Computed values

orthorhombic Ga3AlAg4Sc4 (Imm2, orthorhombic) / optPBE-vdW / cell volume V 453.8 Å³ / number of atoms in the cell 24
tetragonal Co2ErSi2 (I4/mmm, tetragonal) / DFT-r2SCAN / unit cell volume (10 atoms) 141.5 Å³
L10 IrNb / DFT-r2SCAN / unit cell volume 31.68 Å³ / number of formula units Z 1
tetragonal InAuSe2 (I-42d, tetragonal) / DFT-HSE06 / volume of the conventional unit cell 442.5 Å³ / number of formula units Z 4